Simulation summary

## Sr2ScAlSe5 (Cmc21)
r²SCAN+rVV10 results
electron effective mass: 0.63 m0

## C8H18BBr2NO2 (No. 2)
r²SCAN+rVV10 results
electron effective mass: 11.00 m0

## Ba5Bi2OS (No. 123)
r²SCAN+rVV10 results
electron effective mass: 0.29 m0

## PdSb2F12 (No. 2)
r²SCAN+rVV10 results
electron effective mass: 6.70 m0

## Tl3La2DySe6 (No. 12)
r²SCAN+rVV10 results
electron effective mass: 1.00 m0

## Tl4Sc3NpTe8 (No. 166)
r²SCAN+rVV10 results
electron effective mass: 1.00 m0

## Rb3NbO4 (No. 121), +4.5% biaxial strain in the (100) plane
SCAN results
electron effective mass: 0.60 m0

## Na2Mg2SbBi (No. 99)
r²SCAN+rVV10 results
electron effective mass: 0.12 m0